AgLuSe2 (P212121, no. 19) | DFT (r2SCAN) | vibrational entropy (50 K) 33.6 J/(mol K) | vibrational entropy (100 K) 78.8 J/(mol K) | vibrational entropy (200 K) 139.6 J/(mol K) | vibrational entropy (298 K) 177.6 J/(mol K) | vibrational entropy (600 K) 246.4 J/(mol K) | vibrational entropy (1000 K) 297.2 J/(mol K)
RhCo2W (Ama2, no. 40) | DFT (r2SCAN) | energy above hull 95 meV/atom | cohesive energy 5.72 eV/atom | states at Fermi level 0.57 per eV per atom | unenhanced Sommerfeld coefficient 5.40 mJ/(mol K²) | density 13.41 g/cm³ | formation energy with spin-orbit coupling 0.002 eV/atom
CuPdYCa (Amm2, no. 38) | DFT (r2SCAN) | energy above hull 41 meV/atom | cohesive energy 4.04 eV/atom | states at Fermi level 0.62 per eV per atom | unenhanced Sommerfeld coefficient 5.80 mJ/(mol K²) | density 5.48 g/cm³
Al3In2As5 (I-4m2, no. 119) | PET-OMAD-S (machine-learned potential) | lowest optical phonon at the zone centre (negative if imaginary) 44.18 cm⁻¹ | mean linear thermal expansion coefficient at 300 K 2.696 10⁻⁶/K | mean Grüneisen parameter at 300 K 0.327 | heat capacity at constant pressure at 300 K 228.9 J/(mol K) | entropy at 298.15 K 338.4 J/(mol K)
AlSr2S8O28 (P21/c, no. 14) | DFT (r2SCAN) | energy above hull 12 meV/atom | cohesive energy 4.56 eV/atom | states at Fermi level 0.22 per eV per atom | unenhanced Sommerfeld coefficient 19.9 mJ/(mol K²) | density 2.68 g/cm³
Pt5PdTe12 (C2/m, no. 12) | r2SCAN+rVV10 | energy above hull 16 meV/atom | cohesive energy 4.02 eV/atom | states at Fermi level 0.37 per eV per atom | unenhanced Sommerfeld coefficient 15.8 mJ/(mol K²) | density 9.22 g/cm³ | formation energy with spin-orbit coupling -0.378 eV/atom
cristobalite-type PNO (I212121, no. 24) | PET-OMAD-S (machine-learned potential) | lowest optical phonon at the zone centre (negative if imaginary) 212.4 cm⁻¹ | mean linear thermal expansion coefficient at 300 K 6.927 10⁻⁶/K | mean Grüneisen parameter at 300 K 0.488 | heat capacity at constant pressure at 300 K 42.60 J/(mol K) | entropy at 298.15 K 35.94 J/(mol K)
CuNi6Fe3 (P21/m, no. 11) | DFT (r2SCAN) | energy above hull 63 meV/atom | cohesive energy 4.63 eV/atom | states at Fermi level 0.59 per eV per atom | unenhanced Sommerfeld coefficient 13.9 mJ/(mol K²) | density 8.73 g/cm³
ZnNi6La2Ge (C2/m, no. 12) | DFT (r2SCAN) | energy above hull 74 meV/atom | cohesive energy 4.46 eV/atom | states at Fermi level 0.62 per eV per atom | unenhanced Sommerfeld coefficient 14.5 mJ/(mol K²) | density 7.64 g/cm³
GaIr5Nb4 (Pmmm, no. 47) | DFT (r2SCAN) | energy above hull 69 meV/atom | cohesive energy 6.97 eV/atom | states at Fermi level 0.67 per eV per atom | unenhanced Sommerfeld coefficient 15.7 mJ/(mol K²) | density 14.98 g/cm³ | formation energy with spin-orbit coupling -0.546 eV/atom
In2Pd4Y3 (C2/m, no. 12) | DFT (r2SCAN) | energy above hull 74 meV/atom | cohesive energy 4.56 eV/atom | states at Fermi level 0.59 per eV per atom | unenhanced Sommerfeld coefficient 12.42 mJ/(mol K²) | density 7.90 g/cm³
Cu3Ge2Nb2O12 (Pn-3) | r2SCAN+U, quasi-harmonic to first order, at constant pressure, with the electrons' part, if any | heat capacity at constant pressure at 300 K by r2SCAN+U 357 J/(mol K)
CoYLa (Immm, no. 71) | PBEsol+DMFT | electronic heat capacity coefficient γ 7.716 mJ/(mol K²)
CuLaSrN2 (I4mm, no. 107) | PET-MAD, harmonic, at constant volume, on a structure that the potential relaxed and DFT didn't | harmonic heat capacity at 298 K by a learned potential 109.0 J/(mol K)
Al3Co5 (Cmmm, no. 65) | PBEsol+DMFT | electronic heat capacity coefficient γ 149.20 mJ/(mol K²)
AlCa4 (Ibam, no. 72) | DFT (r2SCAN) | energy above hull 72 meV/atom | cohesive energy 2.45 eV/atom | states at Fermi level 1.07 per eV per atom | unenhanced Sommerfeld coefficient 12.65 mJ/(mol K²) | density 1.66 g/cm³
Gd3YO6 (R-3) | DFT (r2SCAN) | isochoric heat capacity (50 K) 36 J/(mol K) | isochoric heat capacity (100 K) 93 J/(mol K) | isochoric heat capacity (200 K) 171 J/(mol K) | isochoric heat capacity (298 K) 206 J/(mol K) | isochoric heat capacity (600 K) 237 J/(mol K) | isochoric heat capacity (1000 K) 245 J/(mol K)
InNi4Gd (F-43m, no. 216) | PBEsol+DMFT | electronic heat capacity coefficient γ 13.410 mJ/(mol K²)
MoAgO3F (P21/m, no. 11) | DFT (r2SCAN) | isochoric heat capacity (50 K) 33.0 J/(mol K) | isochoric heat capacity (100 K) 65.4 J/(mol K) | isochoric heat capacity (200 K) 101.4 J/(mol K) | isochoric heat capacity (298 K) 118.8 J/(mol K) | isochoric heat capacity (600 K) 139.2 J/(mol K) | isochoric heat capacity (1000 K) 145.8 J/(mol K)
AlNiPdRh(110) surface (F-43m, no. 216), film thickness 8.4 Å | PBEsol+DMFT | electronic heat capacity coefficient γ 51.56 mJ/(mol K²)
InNi6Sb (P4/mmm, no. 123) | PBEsol+DMFT | electronic heat capacity coefficient γ 18.144 mJ/(mol K²)
wurtzite aluminum nitride (AlN) | DFT (r2SCAN) | vibrational entropy (50 K) 0.2 J/(mol K) | vibrational entropy (100 K) 2.0 J/(mol K) | vibrational entropy (200 K) 10.0 J/(mol K) | vibrational entropy (298 K) 19.8 J/(mol K) | vibrational entropy (600 K) 45.8 J/(mol K) | vibrational entropy (1000 K) 69.0 J/(mol K) [experiment: standard entropy = 20.2 J/(mol K) (single crystal, 298 K)]
SnPd7As2Te2 (I4/mmm, no. 139) | DFT (r2SCAN) | energy above hull 21 meV/atom | cohesive energy 3.93 eV/atom | states at Fermi level 0.32 per eV per atom | unenhanced Sommerfeld coefficient 9.0 mJ/(mol K²) | density 9.08 g/cm³ | formation energy with spin-orbit coupling -0.400 eV/atom
Ni2CaO4 (P2/c, no. 13) | r2SCAN+U | isochoric heat capacity (50 K) 11.2 J/(mol K) | isochoric heat capacity (100 K) 42.7 J/(mol K) | isochoric heat capacity (200 K) 100.1 J/(mol K) | isochoric heat capacity (298 K) 131.6 J/(mol K) | isochoric heat capacity (600 K) 161.7 J/(mol K) | isochoric heat capacity (1000 K) 169.4 J/(mol K)
ZrCo5 (F-43m), -3.6% uniaxial strain along [111], other dimensions held | PBEsol+DMFT | electronic heat capacity coefficient γ 82.68 mJ/(mol K²)
O'3-sodium nickel oxide (NaNiO2) (C2/m, no. 12) | r2SCAN+U | vibrational entropy (50 K) 1.6 J/(mol K) | vibrational entropy (100 K) 11.6 J/(mol K) | vibrational entropy (200 K) 41.2 J/(mol K) | vibrational entropy (298 K) 68.8 J/(mol K) | vibrational entropy (600 K) 129.2 J/(mol K) | vibrational entropy (1000 K) 178.0 J/(mol K)
FePrSi (P4/nmm, no. 129) | PBEsol+DMFT | electronic heat capacity coefficient γ 8.703 mJ/(mol K²)
In3PmNd2Te6 (C2/m, no. 12) | r2SCAN+rVV10 (remark: 4f levels left out) | energy above hull 41 meV/atom | states at Fermi level 0.02 per eV per atom | unenhanced Sommerfeld coefficient 0.7 mJ/(mol K²) | density 6.15 g/cm³ | formation energy with spin-orbit coupling -1.141 eV/atom
AgAu6Sn2 (C2/m) | DFT (r2SCAN) | energy above hull 118 meV/atom | cohesive energy 3.29 eV/atom | states at Fermi level 0.32 per eV per atom | unenhanced Sommerfeld coefficient 6.84 mJ/(mol K²) | density 14.09 g/cm³ | formation energy with spin-orbit coupling 0.041 eV/atom
SrIrPdGa2 (I-4m2) | DFT (r2SCAN) | energy above hull 30 meV/atom | cohesive energy 4.43 eV/atom | states at Fermi level 0.42 per eV per atom | unenhanced Sommerfeld coefficient 5.00 mJ/(mol K²) | density 8.98 g/cm³ | formation energy with spin-orbit coupling -0.684 eV/atom
Be4PtLi (F-43m, no. 216) | DFT (r2SCAN) | energy above hull 0.0 meV/atom | cohesive energy 4.19 eV/atom | states at Fermi level 0.29 per eV per atom | unenhanced Sommerfeld coefficient 4.14 mJ/(mol K²) | density 6.99 g/cm³ | formation energy with spin-orbit coupling -0.449 eV/atom
amorphous arsenic-antimony-tellurium-selenium (29 at.% As, 22 at.% Sb, 19 at.% Te and 30 at.% Se) | r2SCAN+rVV10 (remark: a learned potential made the glass) | vibrational entropy at 300 K 5.39 k_B per atom | zero-point energy 22.4 meV/atom